Computed values

| Compound | Symmetry | Theory | Remark | Heat of formation [eV/atom] | experimental value |
|---|---|---|---|---|---|
| Cs$_2$OsBr$_2$Cl$_4$ | I4/mmm, #139 | r²SCAN+rVV10 | - | -1.4 | - |
| ordered In$_{0.75}$Al$_{0.25}$As$_{0.25}$Sb$_{0.75}$ | P3m1, #156 | GGA-PBEsol | - | -0.1 | - |
| Pd$_8$CuAg$_5$Hg$_2$ | C2/m, #12 | r²SCAN | - | -0.1 | - |
| Ga5NPAs3 | Cm | WC | doubtful: it includes the strain energy of another functional's geometry | -0.2 | - |
| Mo$_2$WIr$_3$AlGe$_2$ | Pm, #6 | r²SCAN+rVV10 | doubtful: it includes the strain energy of another functional's geometry | -0.1 | - |
| ordered W$_{0.25}$Mo$_{0.75}$Se$_2$ | Cm, #8 | MACE-MPA-0 (machine-learned potential) | doubtful: it includes the strain energy of another functional's geometry | -0.6 | - |
| calcium sulphite | R$\bar{3}$, #148 | r²SCAN | - | -2.3 | CaSO3 (phase not stated): formation enthalpy = -1156 kJ/mol (298 K) |
| Ag$_2$RuBr$_6$ | R$\bar{3}$, #148 | TM | doubtful: it includes the strain energy of another functional's geometry | -0.4 | - |
| LaMn$_2$B$_6$ | Immm, #71 | r²SCAN | - | -0.5 | - |
| TaV$_2$Sn | P4/mmm, #123 | r²SCAN | - | -0.1 | - |
| LiZrPdAl | F$\bar{4}$3m, #216 | GGA-PBEsol | - | -0.7 | - |
| MoO$_2$(TeO$_3$) | Cc, #9 | r²SCAN | - | -1.6 | - |
| MgAg$_8$Sn$_2$ | Immm, #71 | r²SCAN | - | 0.0 | - |
| YSnVS$_5$ | Pbam, #55 | r²SCAN+rVV10 | - | -1.3 | - |
| Y2RhTe | R3m | r²SCAN+rVV10 | - | -1.1 | - |
| Mg$_3$Al$_2$Si$_3$O$_{12}$ | Ia$\bar{3}$d, #230 | r²SCAN | - | -3.1 | formation enthalpy = -6298 kJ/mol (pyrope, 298 K) |
| TiIrPdZn | I$\bar{4}$m2, #119 | r²SCAN | - | -0.7 | - |
| La$_3$Zn$_2$Ge$_3$ | Cmcm, #63 | r²SCAN | - | -0.8 | - |
| Mg$_{14}$AgSn | P4/mmm, #123 | r²SCAN | - | 0.0 | - |
| Ca4Pd3 | C2/m | r²SCAN | - | -0.6 | - |
| AuInSe$_2$ | I$\bar{4}$2d, #122 | r²SCAN | - | -0.4 | - |
| Au2SnBi | R3m | r²SCAN+rVV10 | - | 0.0 | - |
| K$_3$Mg$_2$Cl$_6$F | I4/mmm, #139 | r²SCAN+rVV10 | - | -2.5 | - |
| K$_2$NaAg$_3$(CN)$_6$ | P$\bar{3}$1m, #162 | r²SCAN | - | 0.0 | - |
| La10Ag8ZnAu | I4/mmm | GGA-PBEsol | - | -0.3 | - |
| PtHg$_2$ | P4/mmm, #123 | r²SCAN+D3 | - | -0.1 | formation enthalpy = -5.5 kcal/mol |
| Sc$_2$Ti$_2$N$_3$ | R$\bar{3}$m, #166 | r²SCAN | - | -1.8 | - |
| Tl$_2$SCl$_6$ | Fm$\bar{3}$m, #225 | r²SCAN | - | -0.7 | - |
| TiPtAu | P4/nmm, #129 | r²SCAN+SOC | - | -0.8 | - |
| SrFe2As2 | I4/mmm | B3LYP | - | -0.7 | - |
| CuGaSeS | Cc | GGA-PBEsol | - | -0.5 | - |
| NaLi3Ce2Se6 | C2/m, monoclinic | r²SCAN | - | -1.6 | - |